Calculated properties

* triclinic Li₃MoO₄ [P1̄]: r2SCAN, harmonic r2SCAN frequency of the lowest optical mode at Γ (negative values denote imaginary frequencies) 157 cm-1, highest Γ-point phonon frequency without LO-TO splitting (r2SCAN) 802 cm-1, lowest phonon frequency at cell-doubling wave vectors from r2SCAN (negative values denote imaginary modes) 74 cm-1, largest-magnitude imaginary frequency in the r2SCAN phonon spectrum (shown as negative, 0 if none) 0 cm-1, max. phonon freq. (r2SCAN) 849 cm-1, average phonon frequency (r2SCAN) 391 cm-1
* monoclinic HfSe₂S [P2₁/m]: r2SCAN+D4, harmonic r2SCAN frequency of the lowest optical mode at Γ (negative values denote imaginary frequencies) -10 cm-1, highest Γ-point phonon frequency without LO-TO splitting (r2SCAN) 332 cm-1, lowest phonon frequency at cell-doubling wave vectors from r2SCAN (negative values denote imaginary modes) -10 cm-1, largest-magnitude imaginary frequency in the r2SCAN phonon spectrum (shown as negative, 0 if none) -10 cm-1, max. phonon freq. (r2SCAN) 343 cm-1
* hexagonal Pd₂GaSn [P6₃/mmc]: r2SCAN, harmonic r2SCAN frequency of the lowest optical mode at Γ (negative values denote imaginary frequencies) 45 cm-1, highest Γ-point phonon frequency without LO-TO splitting (r2SCAN) 198 cm-1, lowest phonon frequency at cell-doubling wave vectors from r2SCAN (negative values denote imaginary modes) 32 cm-1, largest-magnitude imaginary frequency in the r2SCAN phonon spectrum (shown as negative, 0 if none) 0 cm-1, max. phonon freq. (r2SCAN) 211 cm-1, average phonon frequency (r2SCAN) 124 cm-1
* cubic RbPaS₃ [Pm3̄m], element: Rb: r2SCAN+rVV10, harmonic r2SCAN frequency of the lowest optical mode at Γ (negative values denote imaginary frequencies) 62 cm-1, highest Γ-point phonon frequency without LO-TO splitting (r2SCAN) 291 cm-1, lowest phonon frequency at cell-doubling wave vectors from r2SCAN (negative values denote imaginary modes) -30 cm-1, largest-magnitude imaginary frequency in the r2SCAN phonon spectrum (shown as negative, 0 if none) -30 cm-1, max. phonon freq. (r2SCAN) 443 cm-1, frequency of the octahedral tilting phonon from r2SCAN (imaginary values given as negative) -30 cm-1